Calculated properties

formula & space group & method & result \\
\hline
cubic Cs4CaU3O12 & Im-3m & DFT-r2SCAN & field gradient's asymmetry (U) 0.00 \\
Ta2FeCoIr2Zn2 & P-4m2 & DFT-r2SCAN & field gradient's asymmetry (Ta) 0.86; field gradient Vzz (Fe) 0.87 ×10²¹ V/m²; field gradient's asymmetry (Fe) 0.93 \\
HfZrPt4Zn2 & P4/mmm & DFT-r2SCAN & field gradient's asymmetry (Hf) 0.00; field gradient Vzz (Zr) -1.88 ×10²¹ V/m²; field gradient's asymmetry (Zr) 0.00 \\
EuAuAs & P63/mmc & DFT-r2SCAN & field gradient's asymmetry (Eu) 0.00; field gradient Vzz (As) -16.7 ×10²¹ V/m²; field gradient's asymmetry (As) 0.00 \\